Simulation summary

TiMnFePt (F-43m), +2.25% biaxial strain in the (001) plane, other dimensions held | rVV10 | M_orb for the most magnetic atomic species 0.038 Bohr magnetons | strain energy 15.23 meV/atom | mean biaxial stress (tension positive) 7.270 GPa
Nb₃SBr₇ (P3m1) | r²SCAN+rVV10 | magnetic moment 0.00 Bohr magnetons per atom
C₁₈H₁₂AuS₁₂ (P-1) | LDA | mean density of states in a window of roughly ±0.4 eV centred on EF 0.131 states/eV per atom
amorphous In₆Ge₄₆Se₄₈ | r²SCAN+rVV10 (remark: a learned potential made the glass; this method failed its lab check; its conductivities tend to be low) | AF thermal conductivity at 300 K 0.216 W/m·K | heat diffusivity at 300 K 0.144 mm²/s
HfSi₂O₆ (C2/c), electrons in the conduction band | r²SCAN with spin–orbit coupling (remark: The electrons are so heavy that they may hop rather than move in bands, which the calculation assumes) | Seebeck coefficient at 600 K and a carrier concentration of 1e+18 cm⁻³ -811 uV/K | Seebeck coefficient at 600 K and a carrier concentration of 1e+19 cm⁻³ -613 uV/K | Seebeck coefficient at 600 K and a carrier concentration of 1e+20 cm⁻³ -414 uV/K | Seebeck coefficient at 600 K and a carrier concentration of 1e+21 cm⁻³ -215 uV/K
Nb₁₀C₇ (C2/m) | r²SCAN | bulk modulus 236 GPa
Sr₂Ga₂SiO₇ (P2₁), 300 K | r²SCAN | Λ_median of heat-carrying phonons 45 nm | median speed of heat-carrying phonons 3.0 km/s | κ-weighted median phonon relaxation time 15 ps
PrO (Fm-3m) | r²SCAN | second-order elastic constant C11 307 GPa | second-order elastic constant C12 61.5 GPa | second-order elastic constant C44 50.7 GPa
SrCaAuSb (F-43m) | PET-OMAD-S (machine-learned potential) | bulk modulus 45 GPa
Cs2TaI4Br2 (C2/m) | r²SCAN+rVV10 | me* (DOS) 2.4 m_0 | conduction band effective density of states Nc at 300 K 9.4e+19 cm^-3 | energy difference from the first conduction band to the next with the same spin 0.06 eV | effective mass of a hole (m*h) 8.8 m_0 | valence-band density-of-states effective mass 6.0 m_0 | effective density of states in the valence band at 300 K 3.7e+20 cm^-3
CsBa₁₁Th₄Au₂₄Zn₈ (P6/mmm), compare: mixture | RPBE against the same mixture relaxed again | RPBE energy relative to the mixture of competing phases 20 meV/atom
Hf₃Zr₃CuSb₂ (P-62m) | r²SCAN | calculated fundamental gap including spin–orbit effects 0.00 eV
Cs₃NaNp₂S₆ (C2/m) | r²SCAN+rVV10 | E(VB) − E(VB−1) in the spin channel of the valence-band maximum 0.00 eV
Ce₂PuN₂Te₂ (C2/m) | r²SCAN | Ce-site μ_spin magnitude (incl. SOC) 0.74 Bohr magnetons | Pu-site μ_spin magnitude (incl. SOC) 3.66 Bohr magnetons | total spin moment (SOC included) 5.82 μB per formula unit
BeTe₂O₃F₄ (Pmn2₁) | HSE06+D3 | calculated direct band gap 5.69 eV | mass density 4.63 g/cm^3 | E_compound − E_competing phases 24 meV/atom
Ta₂Pd₉Zn (P4/mmm) | r²SCAN (remark: metallic, and in good metals electrons carry most of the heat) | B/G ratio 2.29 | longitudinal sound velocity 5.00 km/s | shear sound velocity 2.63 km/s | average speed of sound 2.94 km/s | T_Debye 355 K | lower limit of lattice thermal conductivity 0.94 W/m·K
Er2Si2O7 (P21/c), at 600 K | r²SCAN | grain-interior phonon thermal conductivity parallel to a at 100 nm grain size 2.4 W/m·K | b-axis κph within one 100 nm crystallite 2.2 W/m·K | κL ∥ c (within one 100 nm grain) 2.5 W/m·K
Sc₆Ag₅Ga (Cmmm) | r²SCAN (remark: metallic, and in good metals electrons carry most of the heat) | B/G ratio 2.38 | longitudinal sound velocity 4.74 km/s | shear sound velocity 2.46 km/s | average speed of sound 2.75 km/s | T_Debye 303 K | lower limit of lattice thermal conductivity 0.74 W/m·K
In₂Al₃As₃Sb₂ (R3m) | PET-OMat-S (machine-learned potential) | bulk modulus 48 GPa
CdBeTe₂ (I-42d), Li_Cd center | DD-RSH-CAM | (0/−) defect level above the top of the valence band 0.06 eV | (0/−) defect level below the bottom of the conduction band 2.95 eV
PbCu₂O₂ (C2/c), temperature: 300 | Boltzmann equation in PET-MAD, on a structure that the potential relaxed and DFT didn't | relative coherence contribution to the lattice thermal conductivity at 300 K (BTE, machine-learned potential) 5.01 % | proportion of heat-carrying phonon scattering due to 4-phonon interactions at 300 K (Peierls-Boltzmann equation, machine-learning force field) 17.1 % | phonon MFP at 50% of cumulative κL at 300 K from the Boltzmann transport equation with an MLIP 19.9 nm | 300 K lattice thermal conductivity (LTC) along a from the Peierls–Boltzmann equation using a machine-learned potential 3.61 W/m·K | bb component of the lattice thermal conductivity tensor at 300 K (BTE with MLIP force constants) 2.87 W/m·K | lattice thermal conductivity along [001] at 300 K obtained by solving the BTE with MLIP force constants 3.39 W/m·K
MnPdCu₆ (P-6m2) | r²SCAN | μ0M 0.51 T | spin polarization at EF -31 %
1T-ZrTe₂ (P-3m1), +4.5% strain applied along the [1-100] axis | LDA | mean density of states in a window of roughly ±0.2 eV centred on EF 0.307 states/eV per atom | average electron speed at the Fermi level 3.879 10⁵ m/s | strain energy 12.58 meV/atom | uniaxial normal stress (compression negative) 3.135 GPa
SrAuAs (P63/mmc) | M06-SX | calculated band-gap energy 0.00 eV